{"formula": "AgIrS2O8", "sg": "C2/m", "case": "F substitutional on O, Wyckoff position 4i (0.29, 0, 0.89)", "xc": "r2SCAN with HSE06 band edges", "(+1/-1) level relative to the valence band maximum [eV]": 1.45, "(+1/-1) level's depth below the conduction band minimum [eV]": 2.18}
{"formula": "Sc4N3F2", "sg": "C2/m", "xc": "r²SCAN", "stiffness matrix element C44 [GPa]": 62.7, "stiffness matrix element C55 [GPa]": 49.5, "stiffness matrix element C66 [GPa]": 111, "stiffness matrix element C15 [GPa]": -11.7, "stiffness matrix element C25 [GPa]": -2.4, "stiffness matrix element C35 [GPa]": -16.8}
{"formula": "InZnY", "sg": "P63mc", "xc": "r²SCAN", "stiffness matrix element C11 [GPa]": 147, "stiffness matrix element C12 [GPa]": 47.6, "stiffness matrix element C13 [GPa]": 35.0, "stiffness matrix element C33 [GPa]": 117, "stiffness matrix element C44 [GPa]": 65.2}
{"formula": "zinc hexafluorotitanate", "sg": "Fm-3m", "case": "+3% (001) biaxial strain, out-of-plane dimension fixed", "xc": "HSE06+BSE", "binding energy E_bind of the lowest momentum-direct exciton [eV]": 3.021, "spectral position of the lowest-energy bright exciton [eV]": 4.514, "index of refraction n at a wavelength of 589 nm accounting for electron-hole attraction": 1.605}
{"formula": "SnAlV6", "sg": "Pm-3", "xc": "r²SCAN", "stiffness matrix element C11 [GPa]": 226, "stiffness matrix element C12 [GPa]": 68.1, "stiffness matrix element C44 [GPa]": 60.3}
{"formula": "PdCs3Cl5", "sg": "P4/mbm", "xc": "r2SCAN+rVV10 shifted to the HSE06 gap", "refractive index perpendicular to the c axis at 589 nm": 1.73, "refractive index at 589 nm for light polarized along c": 1.80}
{"formula": "CoV(PO4)2", "sg": "P21/m", "xc": "HSE06", "calculated direct gap Eg^dir [eV]": 2.36}
{"formula": "FrRbAg2Te2", "sg": "P-3m1", "case": "+1.12% shear strain between [11-20] and [1-100]", "xc": "HSE06", "calculated smallest valence-to-conduction band gap at the same k-point [eV]": 1.174, "E_strain [meV/atom]": 0.254, "shear stress τ [GPa]": 0.194}